Calculated properties

Crystal	Space group	System	Theory	Remark	Result
Ti3GeN	Cmcm	-	r²SCAN	-	energy of formation -1.3 eV/atom
BaCe2CoN4	Cmcm	-	r²SCAN	-	volume 16 Å³/atom
Ba8Au5Ag	I-4	neutral barium vacancy (VBa) (next to 1 Ag and 2 Au), 28-atom supercell, elemental reference states	HSE	doubtful: it includes the strain energy of another functional's geometry	defect formation energy 0.9 eV
AgCd5	P4/mmm	-	PET-OMat-S (machine-learned potential)	-	energy of formation 0.0 eV/atom